First-principles data

tetragonal cobalt tetrafluoride (I4/mmm)
functional: r2SCAN+U
unit-cell volume: 121.7 Å³
number of formula units Z: 2

orthorhombic Ag2CdZrSe2Te2 (Fmm2)
functional: r2SCAN
conventional cell volume (Z = 4): 987.1 Å³

Cu2SiTe3 (Cc)
functional: PET-OMat-S+D3(BJ) (machine-learned potential)
unit cell volume (24 atoms): 608.3 Å³

trigonal ordered ReSe0.5Te1.5 (P3m1)
functional: rev-vdW-DF2
unit cell volume (6 atoms): 146.6 Å³

triclinic Hf2V7C6 (P1)
functional: r2SCAN
volume of the conventional unit cell: 166.8 Å³
number of formula units Z: 1

tetragonal tetratantalum hafnium pentacarbide (I4/m)
functional: PBEsol
conventional cell volume (20 atoms): 223.0 Å³
volume per atom: 11.15 Å³

SnSbSe2I (P321)
functional: r2SCAN+rVV10
unit cell volume: 2207 Å³
number of formula units Z: 14
volume per atom: 31.53 Å³

A15 Ti3Hg (Pm-3n)
functional: WC
cell volume V: 135.6 Å³
number of atoms in the cell: 8

La2ScInO6 (Fm-3m)
functional: LAK
conventional cell volume: 566.3 Å³
number of atoms in the cell: 40
volume per atom: 14.16 Å³

orthorhombic Zr2TiCo3Cu6 (Cmcm)
functional: EAM (force field)
remark: doubtful: it relaxed to a cell whose proportions differ from the given one's by over 8%
cell volume V (48 atoms): 638.2 Å³
volume per atom: 13.30 Å³

orthorhombic ScZr2N2 (Immm)
functional: r2SCAN
cell volume V: 145.2 Å³
number of atoms in the cell: 10

monoclinic Ni5Cu2 (C2/m)
functional: PET-OMat-S (machine-learned potential)
volume of the unit cell (14 atoms): 154.1 Å³
volume per atom: 11.01 Å³

LiZnP (F-43m)
functional: r2SCAN
unit cell volume (12 atoms): 181.8 Å³
volume per atom: 15.15 Å³

tetragonal Sr2TaSnO6 (P4/mmm)
functional: PBE
volume of the unit cell: 142.5 Å³
number of atoms in the cell: 10

tetragonal Ag6SnSb (P4/mmm)
functional: mBEEF
conventional cell volume (Z = 1): 151.4 Å³

rhombohedral Li2SmErTe4 (R-3m)
functional: optB86b-vdW
cell volume V (hexagonal axes, Z = 3): 681.4 Å³

C8H40N4O16P4 (P21/c)
functional: r2SCAN+rVV10
unit cell volume: 577.4 Å³
number of atoms in the cell: 72

orthorhombic SrGa2Te4 (Cccm)
functional: HSE06
volume of the unit cell: 941.7 Å³
number of atoms in the cell: 28
volume per atom: 33.63 Å³

rhombohedral Fe4CoGa2 (R-3m)
functional: MACE-MPA-0 (machine-learned potential)
unit cell volume (hexagonal axes): 257.2 Å³
number of atoms in the cell: 21

monoclinic SrMg4O5 (C2/m)
functional: r2SCAN
unit cell volume: 225.1 Å³
number of formula units Z: 2

orthorhombic ordered Ge0.5Si0.5O2 (Cmmm)
functional: PBEsol
unit-cell volume (12 atoms): 104.4 Å³

C30H48O2 (P-1)
functional: r2SCAN+rVV10
unit-cell volume: 614.4 Å³
number of formula units Z: 1

hexagonal ScTaAl3C4 (P-6m2)
functional: PBE
cell volume (18 atoms): 207.9 Å³

monoclinic PbSi3C2Ge2 (Pm)
functional: SevenNet-l3i5 (machine-learned potential)
remark: doubtful: it relaxed to a cell whose proportions differ from the given one's by over 8%
unit-cell volume: 141.0 Å³
number of formula units Z: 1

monoclinic W4MoS6Te4 (Cm)
functional: r2SCAN+D3(BJ)-ATM
unit-cell volume: 647.7 Å³
number of formula units Z: 2

trigonal NiPdInSb (P3m1)
functional: r2SCAN
volume of the conventional unit cell: 74.44 Å³
number of formula units Z: 1

orthorhombic Na2LiAuO2 (Ibam)
functional: HSE06+D3
cell volume V: 300.2 Å³
number of atoms in the cell: 24

rhombohedral LaAu3I6 (R-3)
functional: r2SCAN+rVV10
unit cell volume (hexagonal axes): 1166 Å³
number of atoms in the cell: 30
volume per atom: 38.85 Å³

monoclinic Ba2Si(BF4)2F6 (C2/m)
functional: r2SCAN
cell volume V: 489.1 Å³
number of atoms in the cell: 38

rhombohedral LaAl2BO6 (R32)
functional: PET-OMAD-S (machine-learned potential)
volume of the conventional unit cell (hexagonal axes, Z = 3): 305.6 Å³

tetragonal LuCuOTe (P4/nmm)
functional: r2SCAN+rVV10
volume of the unit cell: 141.3 Å³
number of formula units Z: 2

trigonal NiAg2In3 (P3m1)
functional: optPBE-vdW
unit cell volume: 125.5 Å³
number of atoms in the cell: 6
volume per atom: 20.92 Å³